Task: estimate the DFT (r2SCAN) result for Ca4Y3Ir3 (Im-3m).
Answer: volume of the conventional unit cell (40 atoms) 1044 Å³

Task: estimate the DFT-PBE result for Zn4AlVO8 (No. 10).
Answer: volume of the conventional unit cell (14 atoms) 147.0 Å³

Q: What does vdW-DF-C09 give for BaSnS3 (No. 167)?
A: The volume of the conventional unit cell (hexagonal axes, Z = 6) is 764.7 Å³ and the volume per atom is 25.49 Å³.

Q: What does WC give for Sr2AuN (No. 166)?
A: The volume of the conventional unit cell (hexagonal axes) is 280.3 Å³ and the number of formula units Z is 3.

Q: What does DFT (LDA) give for MgZnO2 (Cm)?
A: The volume of the conventional unit cell is 275.0 Å³, the number of formula units Z is 6 and the volume per atom is 11.46 Å³.

Q: What does DFT (r2SCAN) give for CaLiIn5 (No. 123)?
A: The volume of the conventional unit cell (Z = 1) is 172.4 Å³.

Task: estimate the PET-OMat-S (machine-learned potential) result for dicobalt nitride (Co2N) (No. 58).
Answer: volume of the conventional unit cell (Z = 2) 54.75 Å³

Task: estimate the r²SCAN+D3(BJ) result for rock-salt TaC (Fm-3m).
Answer: volume of the conventional unit cell 88.04 Å³ and number of formula units Z 4

Task: estimate the DFT-PBE result for Ca2CrOsO6 (P21/c).
Answer: volume of the conventional unit cell (Z = 2) 226.2 Å³ and volume per atom 11.31 Å³

Task: estimate the MACE-MPA-0+D3(BJ) (machine-learned potential) result for KCuH2O2 (C2).
Answer: volume of the conventional unit cell 171.3 Å³ and number of formula units Z 2

Q: What does DFT (r2SCAN) give for CoMn2GeTe2 (No. 194)?
A: The volume of the conventional unit cell (12 atoms) is 253.7 Å³.

Q: What does DFT (r2SCAN) give for ZrHfNiSi3 (No. 38)?
A: The volume of the conventional unit cell (Z = 2) is 194.8 Å³ and the volume per atom is 16.23 Å³.